First-principles data

r2SCAN+U+rVV10 run on monoclinic K3MnCl6 (#14) finished: DOS effective mass md* of the conduction band = 5.7 m_e, effective density of states at the conduction band edge at room temperature = 3.4e+20 per cm³, energy of the next same-spin conduction band above the lowest conduction band = 0.00 eV, ΔE from CBM to opposite-spin CBM = 2.67 eV, hole effective mass = 8.2 m_e, valence-band density-of-states effective mass = 10 m_e
r²SCAN run on monoclinic Sr2PtSbO6 (#12) finished: DOS effective mass md* of the conduction band = 10 m_e, effective density of states at the conduction band edge at room temperature = 8.2e+20 per cm³, energy of the next same-spin conduction band above the lowest conduction band = 2.50 eV, hole effective mass = 2.8 m_e, valence-band density-of-states effective mass = 5.9 m_e, valence band effective density of states Nv at room temperature = 3.6e+20 per cm³